Simulation summary

Formula, Space group, Theory, Remark, Result
YLa5O9, P3m1, PBEsol, -, unit cell volume (Z = 1) 232.5 Å³
K3Sc3MoO8, C2/m, r2SCAN+U, -, unit cell volume 432.0 Å³; number of atoms in the cell 30; volume per atom 14.40 Å³
Mg5S3Te2, I-4m2, MACE-MPA-0 (machine-learned potential), -, unit cell volume 550.0 Å³; number of formula units Z 2
Cu2K3O4, Cmcm, r2SCAN, -, cell volume V (Z = 4) 591.5 Å³
Dy3CS2, Immm, r2SCAN, -, unit cell volume (Z = 2) 234.8 Å³
willemite-II trisilicon tetranitride, -, r2SCAN, -, unit cell volume (Z = 4) 267.3 Å³
HfCoBN, P4/nmm, r2SCAN, -, unit cell volume (8 atoms) 79.12 Å³; volume per atom 9.890 Å³
P2MnFeO6, R3m, PET-OMat-S (machine-learned potential), -, "volume of the unit cell (hexagonal axes, 30 atoms) 505.4 Å³; volume per atom 16.85 Å³"
LiLaSiO4 (lithium lanthanum orthosilicate), Pnma, r2SCAN, -, unit cell volume (Z = 4) 342.7 Å³; volume per atom 12.24 Å³
Cu2SrB2O6, I4/mcm, PET-OMat-S+D3(BJ) (machine-learned potential), not the ground state, unit-cell volume (Z = 4) 543.3 Å³
AgTiZr, P4/nmm, LDA, -, volume of the conventional unit cell 107.5 Å³; number of atoms in the cell 6
Au3Tm, Pmmn, LDA, -, volume of the unit cell (8 atoms) 144.2 Å³
CoFe3B2, Fmm2, MACE-MPA-0 (machine-learned potential), -, conventional cell volume (24 atoms) 213.8 Å³
WBa2O4, I4/mmm, PBEsol, -, unit-cell volume 212.2 Å³; number of atoms in the cell 14
La2O2Te (lanthanum oxytelluride), I4/mmm, SCAN, -, volume of the conventional unit cell (10 atoms) 223.0 Å³; volume per atom 22.30 Å³
Ag8Cs2Te3Se3, Pmm2, MACE-MPA-0 (machine-learned potential), -, unit cell volume 454.4 Å³; number of atoms in the cell 16; volume per atom 28.40 Å³
Pb5S2Se3, R-3m, PBE, -, "cell volume V (hexagonal axes, 30 atoms) 864.4 Å³"
AlTl4AgSe8, P-42m, r2SCAN, -, unit-cell volume (14 atoms) 413.7 Å³
Li2SiO3 (dilithium metasilicate), Cmc21, r2SCAN, -, unit cell volume (Z = 4) 232.8 Å³; volume per atom 9.701 Å³
TiFeO3, R3c, PBEsol, -, "conventional cell volume (hexagonal axes, Z = 6) 303.1 Å³; volume per atom 10.10 Å³"
Zr4Se3S5, P1, r2SCAN, -, cell volume 263.2 Å³; number of atoms in the cell 12
WTe2Cl6, P-1, r2SCAN+U+rVV10, -, unit cell volume 499.3 Å³; number of formula units Z 2
LiAu4Ni, P4/mmm, r2SCAN, -, volume of the unit cell 93.29 Å³; number of atoms in the cell 6; volume per atom 15.55 Å³
wurtzite InN, P63mc, PBE, -, unit cell volume 63.86 Å³; number of atoms in the cell 4; volume per atom 15.97 Å³
Zn3Se2S, Cmc21, LDA, -, volume of the conventional unit cell 505.2 Å³; number of atoms in the cell 24; volume per atom 21.05 Å³
Ge2Sn, P4/nmm, SCAN+rVV10, -, volume of the unit cell 129.7 Å³; number of atoms in the cell 6
TaNbCo4B4, Cmmm, r2SCAN+rVV10, -, volume of the conventional unit cell 189.1 Å³; number of formula units Z 2
Sc2CAs, P63/mmc, BEEF-vdW, -, unit cell volume 131.6 Å³; number of atoms in the cell 8
AlPtYb, Pnma, r2SCAN, -, volume of the conventional unit cell (12 atoms) 232.1 Å³
Ag3SrSb2, C2/m, r2SCAN, -, volume of the conventional unit cell (24 atoms) 596.9 Å³; volume per atom 24.87 Å³
Zn3Cr4Ta2C3, C2/c, r2SCAN, -, unit cell volume (48 atoms) 569.8 Å³
Cs2ClBr, P4mm, PET-MAD-S 1.6 (machine-learned potential), -, unit cell volume (12 atoms) 453.1 Å³